{"compound": "BiAlO4", "space_group": "I41md", "method": "r2SCAN", "cell volume [Å³]": 269.8, "number of atoms in the cell": 24}
{"compound": "ordered Ta₀.₅Nb₀.₅P", "space_group": "Imm2", "method": "PBE", "unit cell volume [Å³]": 127.4, "number of atoms in the cell": 8}
{"compound": "AgSi2P3", "space_group": "Imm2", "method": "r2SCAN+rVV10", "cell volume (12 atoms) [Å³]": 230.4, "volume per atom [Å³]": 19.20}
{"compound": "BaPt₂Al₂", "space_group": "I4/mmm", "method": "PBEsol", "volume of the conventional unit cell (Z = 2) [Å³]": 206.7}
{"compound": "LiTl₄Np₃Te₈", "space_group": "R3̄m", "method": "r2SCAN+rVV10", "cell volume V (hexagonal axes, 48 atoms) [Å³]": 1635, "volume per atom [Å³]": 34.07}
{"compound": "Al2NP", "space_group": "R3m", "method": "LDA", "volume of the unit cell (hexagonal axes) [Å³]": 349.0, "number of formula units Z": 6}
{"compound": "Pb₂CGe", "space_group": "P3m1", "method": "MACE-MPA-0 (machine-learned potential)", "volume of the unit cell (Z = 2) [Å³]": 199.7, "volume per atom [Å³]": 24.96}
{"compound": "CaAl2Se4", "space_group": "Fddd", "method": "HSE06", "cell volume [Å³]": 5681, "number of formula units Z": 32}
{"compound": "lithium hydroxide (LiOH)", "space_group": "P4/nmm", "method": "PBE+D3(BJ)", "conventional cell volume [Å³]": 49.96, "number of formula units Z": 2, "volume per atom [Å³]": 8.327}
{"compound": "Ti₂NbPd", "space_group": "Fm3̄m", "method": "AM05", "unit cell volume (Z = 4) [Å³]": 250.3}
{"compound": "Ti₂S", "space_group": "P6₃/mmc", "method": "HSE06", "unit cell volume [Å³]": 94.24, "number of formula units Z": 2}
{"compound": "bismuth oxyselenide (Bi₂O₂Se)", "space_group": "I4/mmm", "method": "LDA", "cell volume [Å³]": 181.4, "number of formula units Z": 2}
{"compound": "GeSbTe3", "space_group": "R-3", "method": "r2SCAN+rVV10", "unit-cell volume (hexagonal axes, Z = 6) [Å³]": 981.3}
{"compound": "W₂MoO₆", "space_group": "P3̄1m", "method": "PBEsol", "cell volume V (9 atoms) [Å³]": 96.83}
{"compound": "ordered Sr₀.₅Ca₀.₅Te", "space_group": "P4/mmm", "method": "revPBE+D3(BJ)", "volume of the conventional unit cell [Å³]": 132.7, "number of atoms in the cell": 4, "volume per atom [Å³]": 33.18}
{"compound": "Ca₂Au₂AsP", "space_group": "P3m1", "method": "r2SCAN", "remark": "doubtful", "unit cell volume [Å³]": 130.0, "number of formula units Z": 1}
{"compound": "HgPbZn₂S₃Se", "space_group": "Cm", "method": "r2SCAN", "unit cell volume [Å³]": 417.3, "number of formula units Z": 2, "volume per atom [Å³]": 26.08}
{"compound": "ordered In₀.₂Al₀.₈Sb", "space_group": "I4̄", "method": "r2SCAN+rVV10", "volume of the conventional unit cell [Å³]": 602.8, "number of atoms in the cell": 20}
{"compound": "HfZrSe4", "space_group": "C2/m", "method": "PET-OMat-S+D3(BJ) (machine-learned potential)", "cell volume (12 atoms) [Å³]": 291.9}
{"compound": "GdBeBO₄", "space_group": "P1", "method": "r2SCAN", "volume of the conventional unit cell (28 atoms) [Å³]": 269.9}
{"compound": "Ca₃Ru₂Au", "space_group": "P4/mmm", "method": "MACE-MPA-0 (machine-learned potential)", "volume of the conventional unit cell [Å³]": 131.8, "number of atoms in the cell": 6}
{"compound": "molybdenum tetrachloride (MoCl₄)", "space_group": "Cmmm", "method": "BEEF-vdW", "unit cell volume (10 atoms) [Å³]": 268.9}
{"compound": "Cs₂KI₃", "space_group": "P3̄m1", "method": "r2SCAN", "volume of the conventional unit cell [Å³]": 323.6, "number of formula units Z": 1}
{"compound": "AgZn₂GaO₄", "space_group": "I4̄2m", "method": "SevenNet-0 (machine-learned potential)", "unit cell volume (16 atoms) [Å³]": 211.3}
{"compound": "ordered GeSe₀.₅S₁.₅", "space_group": "I4̄2d", "method": "HSEsol", "volume of the unit cell [Å³]": 2293, "number of atoms in the cell": 48}
{"compound": "HgZnSeTe", "space_group": "P3m1", "method": "r2SCAN", "unit-cell volume [Å³]": 116.0, "number of atoms in the cell": 4, "volume per atom [Å³]": 29.00}
{"compound": "SrNi₂As₂", "space_group": "I4/mmm", "method": "r2SCAN", "unit-cell volume (10 atoms) [Å³]": 181.1, "volume per atom [Å³]": 18.11}
{"compound": "InSiHS", "space_group": "P2₁/m", "method": "r2SCAN+rVV10", "volume of the unit cell [Å³]": 688.0, "number of atoms in the cell": 32}
{"compound": "HfZr₂TaO₈", "space_group": "Amm2", "method": "SevenNet-l3i5 (machine-learned potential)", "unit cell volume (24 atoms) [Å³]": 273.0, "volume per atom [Å³]": 11.37}
{"compound": "SmLaCrGa₆", "space_group": "F4̄3m", "method": "PBE", "conventional cell volume [Å³]": 725.1, "number of atoms in the cell": 36, "volume per atom [Å³]": 20.14}
{"compound": "Sc6ZnTe2", "space_group": "P-62m", "method": "PET-OMat-S (machine-learned potential)", "unit cell volume (Z = 1) [Å³]": 203.1}
{"compound": "CsAuS", "space_group": "Cmcm", "method": "r2SCAN+rVV10", "volume of the conventional unit cell [Å³]": 387.1, "number of formula units Z": 4, "volume per atom [Å³]": 32.26}